Calculated properties

PET-OMat-S (machine-learned potential) predicts that trigonal Cu3PdHg2 (No. 164) has a unit cell volume (6 atoms) of 93.46 Å³ and a volume per atom of 15.58 Å³.

r²SCANh+SOC predicts that trigonal ZrBaP2O8 (No. 164) has a unit cell volume of 180.8 Å³ and a number of formula units Z of 1.

DFT (r2SCAN) gives MgLaZnIn2 (I-4m2) a unit cell volume of 247.5 Å³, a number of atoms in the cell of 10 and a volume per atom of 24.75 Å³.

DFT-PBEsol predicts that orthorhombic NaCs3Te4 (No. 71) has a unit cell volume of 752.4 Å³, a number of formula units Z of 2 and a volume per atom of 47.02 Å³.